Calculated properties

According to rVV10, a sheet of monoclinic Sb₂Te₅ [C2/m] (thickness of 2 layers) has a cleaving energy of 0.42 J/m².

According to rVV10, a sheet of hexagonal Co₂AsTe₂ [P6₃/mmc] (thickness of 3 layers) has a cleaving energy of 0.61 J/m².

According to PET-OMat-S+D3(BJ) (machine-learned potential), a sheet of PdSe6I2 [P-1] (2 layers) has a cleaving energy of 0.46 J/m².

At the r2SCAN+D3(BJ) level, a sheet of trigonal HfZrTaS₆ [P312] (thickness of 2 layers) shows a cleaving energy of 0.40 J/m².

According to PET-MAD-S 1.6+D3(BJ) (machine-learned potential), a sheet of InRhF6 [C2/m] (1 layer) has a cleaving energy of 0.35 J/m².

At the r2SCAN+D3(BJ) level, a sheet of Mo2S2SeTe [Pm] (1 layer) shows a cleaving energy of 0.44 J/m².

At the r2SCAN+D3(BJ) level, a sheet of ZrTe [P4/nmm] (3 layers) shows a cleaving energy of 0.65 J/m².

At the r2SCAN+D3(BJ) level, a sheet of monoclinic V₂MoS₆ [C2/m] (thickness of 2 layers) shows a cleaving energy of 0.50 J/m².

At the r2SCAN+D3(BJ) level, a sheet of monoclinic Hf₄SSe₆Te [Cm] (1L nanosheet) shows a cleaving energy of 0.32 J/m².

At the PET-OMAD-S+D3(BJ) (machine-learned potential) level, a sheet of monoclinic Bi₅SbSe₃Te₆ [Cm] (1L nanosheet) shows a cleaving energy of 0.67 J/m².

At the PET-MAD-S 1.6+D3(BJ) (machine-learned potential) level, a sheet of triclinic CaSb₂F₁₂ [P1̄] (thickness of 2 layers) shows a cleaving energy of 0.25 J/m².

At the PET-MAD-S 1.6+D3(BJ) (machine-learned potential) level, a sheet of orthorhombic ZrGeSeTe₃ [Cmc2₁] (thickness of 2 layers) shows a cleaving energy of 0.37 J/m².

At the rVV10 level, a sheet of TeSeF [P-1] (1 layer) shows a cleaving energy of 0.42 J/m².

At the r2SCAN+D4 level, a sheet of triclinic BaBi₂F₁₂ [P1̄] (1L nanosheet) shows a cleaving energy of 0.26 J/m².

At the PET-MAD-S 1.6+D3(BJ) (machine-learned potential) level, a sheet of monoclinic MgSb₂F₈ [C2/m] (1L nanosheet) shows a cleaving energy of 0.47 J/m².

At the rVV10 level, a sheet of monoclinic USeO₅ [P2₁/m] (thickness of 2 layers) shows a cleaving energy of 0.55 J/m².

At the r2SCAN+D3(BJ) level, a sheet of rhombohedral TaSe₂H [R3m] (thickness of 2 layers) shows a cleaving energy of 0.43 J/m².

At the r2SCAN+D3(BJ) level, a sheet of 2H-SnS2 [P-3m1] (3 layers) shows a cleaving energy of 0.30 J/m².

According to rev-vdW-DF2, a sheet of C [P6/mmm] (2 layers) has a cleaving energy of 0.31 J/m².

At the r2SCAN+D3(BJ) level, a sheet of monoclinic HfTeSe₄ [C2/m] (1L nanosheet) shows a cleaving energy of 0.32 J/m².

According to HSE06+D3, a sheet of monoclinic RhSbSe₄ [C2/m] (thickness of 3 layers) has a cleaving energy of 0.28 J/m².

At the r2SCAN+D3(BJ) level, a sheet of monoclinic NbMoS₂Se₂ [C2/m] (1L nanosheet) shows a cleaving energy of 0.46 J/m².

At the r2SCAN+D3(BJ) level, a sheet of Mo2ReS4Se2 [Cm] (2 layers) shows a cleaving energy of 0.45 J/m².

At the r2SCAN+D3(BJ)-ATM level, a sheet of monoclinic WMo₂ReSe₈ [Pm] (thickness of 2 layers) shows a cleaving energy of 0.34 J/m².